First-principles data

When Co7 Mn1 [Pmm2, #25] is calculated with MACE-MPA-0 (machine-learned potential), the cell volume V is 87.32 Å³ and the number of atoms in the cell is 8. We ran MEAM (force field) on Co5 Pd3 [P-6m2, #187] and found that its cell volume V (Z = 1) is 100.9 Å³. When Ge1 Ru2 Si1 [P21, #4] is calculated with r²SCAN, the cell volume V is 109.3 Å³ and the number of formula units Z is 2. We ran r²SCAN on Sc8SeS5 [Immm] and found that its cell volume V is 548.3 Å³, its number of formula units Z is 2 and its volume per atom is 19.58 Å³. We ran PET-OMat-S (machine-learned potential) on Au1 Pd2 Sn2 [P3m1, #156] and found that its cell volume V is 101.0 Å³ and its number of atoms in the cell is 5. We ran HISS on C2 Ge1 Sn1 Ta2 [I-4m2, #119] and found that its cell volume V (12 atoms) is 206.0 Å³. We ran PBE+D3(BJ) on AlB3N4 [P-4m2] and found that its cell volume V is 55.17 Å³ and its number of atoms in the cell is 8. When Co3 Pd1 [P-6m2, #187] is calculated with PBEsol, the cell volume V (Z = 1) is 46.59 Å³. We ran optB88-vdW on Mo1 O9 Re1 W1 [P3m1, #156] and found that its cell volume V is 166.2 Å³ and its number of atoms in the cell is 12. We ran r2SCAN0 on hcp technetium [P63/mmc, #194] and found that its cell volume V is 27.62 Å³ and its number of atoms in the cell is 2. When N2 Ru1 Zr1 [R-3m, #166] is calculated with PET-OMat-S (machine-learned potential), the cell volume V (hexagonal axes) is 128.3 Å³ and the number of formula units Z is 3. When Pd2 Rb1 Te3 [R-3m, #166] is calculated with r²SCAN, the cell volume V (hexagonal axes) is 1144 Å³ and the number of formula units Z is 6. We ran r2SCAN+rVV10 on Eu1 S3 Sr2 [P-3m1, #164] and found that its cell volume V (6 atoms) is 159.1 Å³. We ran r²SCAN on beta-magnesium silver antimonide and found that its cell volume V (Z = 2) is 133.1 Å³. When F2 O7 Si2 Sr4 [P21/c, #14] is calculated with r²SCAN, the cell volume V is 936.0 Å³, the number of atoms in the cell is 60 and the volume per atom is 15.60 Å³. We ran HSE06+D3 on I4 Li1 Sc1 [P2/m, #10] and found that its cell volume V (Z = 1) is 213.0 Å³ and its volume per atom is 35.51 Å³. When Hf2 Si2 W1 [P4/mbm, #127] is calculated with PBEsol, the cell volume V is 162.6 Å³, the number of atoms in the cell is 10 and the volume per atom is 16.26 Å³. We ran r²SCAN on Sr2OsBiO6 [R-3] and found that its cell volume V (hexagonal axes) is 437.0 Å³ and its number of atoms in the cell is 30. When Ag2 I4 Mo1 O14 [C2/c, #15] is calculated with r2SCAN+rVV10, the cell volume V is 1191 Å³ and the number of formula units Z is 4. When MnFeCoNi5 [Pmm2] is calculated with MACE-MPA-0 (machine-learned potential), the cell volume V is 90.60 Å³ and the number of atoms in the cell is 8. We ran r²SCAN on Ti2GeSi3 [Amm2] and found that its cell volume V is 175.9 Å³ and its number of formula units Z is 2. When Pb2 S2 Se1 Sn1 [I4mm, #107] is calculated with PBE, the cell volume V (Z = 2) is 337.1 Å³ and the volume per atom is 28.09 Å³. When Ge [Ia-3] is calculated with r²SCAN, the cell volume V is 338.8 Å³ and the number of atoms in the cell is 16. We ran r²SCAN on Mg1 Rh2 Ta1 [Fm-3m, #225] and found that its cell volume V (16 atoms) is 244.2 Å³. When copper oxyselenite (Cu2O(SeO3)) [P213, #198] is calculated with r2SCAN+rVV10, the cell volume V is 696.6 Å³ and the number of formula units Z is 8. We ran LDA on chromium hexafluoride (CrF6) [R-3, #148] and found that its cell volume V (hexagonal axes, 21 atoms) is 226.4 Å³. When mercurous sulphate (Hg2SO4) [P2/c, #13] is calculated with PBEsol, the cell volume V (Z = 2) is 237.7 Å³. When Gd5 K1 S6 [P-3m1, #164] is calculated with r²SCAN, the cell volume V (12 atoms) is 278.9 Å³ and the volume per atom is 23.24 Å³. We ran HISS on hexagonal lanthanum(III) oxide and found that its cell volume V is 81.42 Å³, its number of atoms in the cell is 5 and its volume per atom is 16.28 Å³. When Al1 Ga1 Ti2 [Fm-3m, #225] is calculated with MACE-MPA-0 (machine-learned potential), the cell volume V is 262.0 Å³ and the number of formula units Z is 4. When Li2CdS2 [P-4m2] is calculated with HSEsol, the cell volume V (5 atoms) is 93.65 Å³. We ran r²SCAN on InAlN2 [P-6m2] and found that its cell volume V is 50.43 Å³ and its number of formula units Z is 1.